Simulation summary

Q: What does r2SCAN with HSE06 band edges give for a Ni dopant on a Zn site in ZnAl2GeN4 in I-42m, no. 121 (remark: further charges may be stable)?
A: The (+/0) level relative to the valence band maximum is 1.43 eV, the (+/0) level's depth below the conduction band minimum is 2.80 eV, the (0/-) level relative to the valence band maximum is 3.47 eV and the (0/-) level's depth below the conduction band minimum is 0.76 eV.

Task: estimate the DD-RSH-CAM result for Se on Hg's site in HgCd3Se4 in P-43m.
Answer: (2+/+) level relative to the valence band maximum 0.35 eV, (2+/+) level's depth below the conduction band minimum 1.09 eV, (+/0) level relative to the valence band maximum 0.61 eV and (+/0) level's depth below the conduction band minimum 0.83 eV

Q: What does DFT-HSE06 give for a Zr dopant on a Bi site in rhombohedral bismuth telluride (remark: further charges may be stable)?
A: The (+/0) level relative to the valence band maximum is 0.87 eV and the (+/0) level's depth below the conduction band minimum is 0.00 eV.

Task: estimate the DD-RSH-CAM result for Cu at an interstitial site in cassiterite (tin dioxide).
Answer: (3+/2+) level relative to the valence band maximum 0.30 eV and (3+/2+) level's depth below the conduction band minimum 3.84 eV

Task: estimate the DD-RSH-CAM result for a Li dopant on a Ca site in Ca3Ga2N4 in C2/c, no. 15 (site 4e at 0 0.1 0.25) (remark: further charges may be stable).
Answer: (+/-) level relative to the valence band maximum 0.22 eV and (+/-) level's depth below the conduction band minimum 3.32 eV

Task: estimate the r2SCAN with HSE06 band edges result for an Al dopant on a Mg site in Mg2Pt3O8 in C2/m, no. 12.
Answer: (+/0) level relative to the valence band maximum 1.90 eV, (+/0) level's depth below the conduction band minimum 1.14 eV, (0/-) level relative to the valence band maximum 2.34 eV and (0/-) level's depth below the conduction band minimum 0.70 eV

Q: What does DFT-r2SCAN give for H on O's site in amorphous LaAlO3 (mean over sites) (remark: the same calculation in HSE06 failed its lab check; a learned potential made the glass)?
A: The (+/0) level relative to the valence band maximum is 3.93 eV, the (0/-) level relative to the valence band maximum is 3.77 eV and the (+/-) level relative to the valence band maximum is 3.85 eV.

Q: What does r2SCAN with HSE06 band edges give for an Al dopant on a Mg site in LiNbO3-type magnesium metastannate?
A: The (+/0) level relative to the valence band maximum is 4.10 eV and the (+/0) level's depth below the conduction band minimum is 0.04 eV.

Task: estimate the r2SCAN with HSE06 band edges result for a C monovacancy in magnesium sesquicarbide in C2/m, no. 12 (site 2a at 0 0 0) (remark: further charges may be stable).
Answer: (2+/+) level relative to the valence band maximum 1.44 eV, (2+/+) level's depth below the conduction band minimum 0.86 eV, (+/0) level relative to the valence band maximum 1.55 eV, (+/0) level's depth below the conduction band minimum 0.75 eV, (0/-) level relative to the valence band maximum 1.82 eV and (0/-) level's depth below the conduction band minimum 0.48 eV

Q: What does r2SCAN+rVV10 with HSE06 band edges give for a Ga monovacancy in ordered Ga0.25Al0.75Sb in P-43m, no. 215 (remark: further charges may be stable)?
A: The (-/2-) level relative to the valence band maximum is 0.57 eV, the (-/2-) level's depth below the conduction band minimum is 0.56 eV, the (2-/3-) level relative to the valence band maximum is 0.82 eV and the (2-/3-) level's depth below the conduction band minimum is 0.30 eV.

Q: What does r2SCAN+rVV10 with HSE06 band edges give for H at an interstitial site in La3Au3Bi4 in I-43d, no. 220 (remark: further charges may be stable)?
A: The (+/-) level relative to the valence band maximum is 0.68 eV and the (+/-) level's depth below the conduction band minimum is 0.09 eV.

Task: estimate the DD-RSH-CAM result for a Pb dopant on a Bi site in sillenite-type Bi12TiO20.
Answer: (+/-) level relative to the valence band maximum 1.49 eV and (+/-) level's depth below the conduction band minimum 2.68 eV

Task: estimate the r2SCAN with HSE06 band edges result for a Bi monovacancy in Bi10Mo3O24 in C2, no. 5 (site 4c at 0.24 0.48 0.81) (remark: further charges may be stable).
Answer: (+/3-) level relative to the valence band maximum 1.60 eV and (+/3-) level's depth below the conduction band minimum 2.21 eV

Q: What does DFT-HSE06 give for a Ta dopant on a Hf site in a-LaHfO (atomic ratio La:Hf:O = 18.2:18.2:63.6) (mean over sites) (remark: this method failed its lab check; a learned potential made the glass)?
A: The (+/0) level relative to the valence band maximum is 4.42 eV, the (+/0) level's depth below the conduction band minimum is 0.91 eV, the (0/-) level relative to the valence band maximum is 4.41 eV, the (0/-) level's depth below the conduction band minimum is 0.92 eV, the (+/-) level relative to the valence band maximum is 4.41 eV and the (+/-) level's depth below the conduction band minimum is 0.92 eV.

Task: estimate the DFT-HSE06 result for the F–N complex (F_{O}–N_{O}) in monoclinic zirconia.
Answer: (3+/0) level relative to the valence band maximum 1.63 eV, (3+/0) level's depth below the conduction band minimum 3.57 eV, (0/-) level relative to the valence band maximum 5.19 eV and (0/-) level's depth below the conduction band minimum 0.02 eV

Task: estimate the DFT-r2SCAN result for Si on O's site in amorphous HfAl2O5 (mean over sites) (remark: the same calculation in HSE06 failed its lab check; a learned potential made the glass).
Answer: (2+/2-) level relative to the valence band maximum 3.36 eV

Q: What does r2SCAN+rVV10 with HSE06 band edges give for a Si dopant on a P site in Ba2In5P5 in Pnma, no. 62 (site 4c at 0.3 0.25 0.12)?
A: The (0/-) level relative to the valence band maximum is 0.03 eV and the (0/-) level's depth below the conduction band minimum is 0.83 eV.

Q: What does r2SCAN with HSE06 band edges give for a Ge dopant on a P site in MoFe2P12 in Pbcn, no. 60 (site 8d at 0.17 0.02 0.8)?
A: The (0/-) level relative to the valence band maximum is 0.04 eV and the (0/-) level's depth below the conduction band minimum is 0.59 eV.

Task: estimate the DFT-HSE06 result for an O monovacancy in C10H12CdN4O4 in P-1, no. 2 (site 2i at 0.13 0.29 0.89).
Answer: (2+/0) level relative to the valence band maximum 1.78 eV, (2+/0) level's depth below the conduction band minimum 3.15 eV, (0/-) level relative to the valence band maximum 4.38 eV and (0/-) level's depth below the conduction band minimum 0.56 eV

Task: estimate the DFT-HSE06 result for Fe on Mg's site in MgS in R3m (site 3a at 0 0 0).
Answer: (+/0) level relative to the valence band maximum 1.31 eV, (+/0) level's depth below the conduction band minimum 3.22 eV, (0/-) level relative to the valence band maximum 4.29 eV and (0/-) level's depth below the conduction band minimum 0.24 eV

Task: estimate the DFT-HSE06 result for a Sn dopant on an In site in ordered In0.875Ga0.125P in F-43m, no. 216 (site 4a at 0 0 0).
Answer: (+/0) level relative to the valence band maximum 1.41 eV and (+/0) level's depth below the conduction band minimum 0.00 eV

Q: What does DD-RSH-CAM give for an O monovacancy in BiSc(BO3)2 in R-3, no. 148 (remark: further charges may be stable)?
A: The (2+/0) level relative to the valence band maximum is 4.17 eV and the (2+/0) level's depth below the conduction band minimum is 2.18 eV.

Task: estimate the DFT-HSE06 result for a B monovacancy in Ba3Al(BO3)3 in R-3, no. 148.
Answer: (2+/+) level relative to the valence band maximum 0.46 eV, (2+/+) level's depth below the conduction band minimum 5.88 eV, (+/-) level relative to the valence band maximum 1.89 eV, (+/-) level's depth below the conduction band minimum 4.45 eV, (-/3-) level relative to the valence band maximum 3.14 eV and (-/3-) level's depth below the conduction band minimum 3.20 eV

Task: estimate the DFT-HSE06 result for interstitial Sr in Ruddlesden-Popper Sr2SnO4 in I4/mmm (remark: further charges may be stable).
Answer: (2+/+) level relative to the valence band maximum 4.46 eV, (2+/+) level's depth below the conduction band minimum 0.05 eV, (+/0) level relative to the valence band maximum 4.50 eV and (+/0) level's depth below the conduction band minimum 0.01 eV

Task: estimate the PBE0 result for Al on Si's site next to C on N's site in Si2N2O in Cmc21 (remark: the host may rearrange around Al_Si–C_N(+2)).
Answer: (2+/0) level relative to the valence band maximum 1.35 eV

Q: What does DFT-HSE06 give for a N dopant on a Se site in BaLaAgSe2S in Cmcm, no. 63 (remark: further charges may be stable)?
A: The (0/-) level relative to the valence band maximum is 0.71 eV and the (0/-) level's depth below the conduction band minimum is 1.60 eV.

Task: estimate the DFT-r2SCAN result for a Ti dopant on a Sn site in a-ZnSnO (atomic ratio Zn:Sn:O = 20:20:60) (mean over sites) (remark: the same calculation in HSE06 failed its lab check; a learned potential made the glass).
Answer: (+/0) level relative to the valence band maximum -0.14 eV

Task: estimate the r2SCAN with HSE06 band edges result for a La monovacancy in tetragonal lanthanum oxyfluoride.
Answer: (+/0) level relative to the valence band maximum 1.35 eV, (+/0) level's depth below the conduction band minimum 5.01 eV, (2-/3-) level relative to the valence band maximum 1.94 eV and (2-/3-) level's depth below the conduction band minimum 4.42 eV

Task: estimate the DD-RSH-CAM result for an As monovacancy in Ca3AsCl3 in Pm-3m, no. 221 (remark: further charges may be stable).
Answer: (2+/+) level relative to the valence band maximum 0.90 eV and (2+/+) level's depth below the conduction band minimum 2.77 eV

Q: What does DFT-HSE06 give for a Ta dopant on a La site in a-LaSiO (atomic ratio La:Si:O = 18.2:18.2:63.6) (mean over sites) (remark: this method failed its lab check; a learned potential made the glass)?
A: The (2+/0) level relative to the valence band maximum is 4.30 eV, the (2+/0) level's depth below the conduction band minimum is 1.54 eV, the (+/-) level relative to the valence band maximum is 4.73 eV and the (+/-) level's depth below the conduction band minimum is 1.10 eV.

Task: estimate the DFT-HSE06 result for Ni on Ti's site in CaTi2O5 in Pbam (site 4h at 0.12 0.64 0.5) (remark: further charges may be stable).
Answer: (2-/3-) level relative to the valence band maximum 4.18 eV and (2-/3-) level's depth below the conduction band minimum 0.12 eV

Q: What does DFT-HSE06 give for Ga on Ge's site in Ge2TeSe in R3m (site 3a at 0 0 0.17)?
A: The (0/-) level relative to the valence band maximum is 0.01 eV and the (0/-) level's depth below the conduction band minimum is 0.44 eV.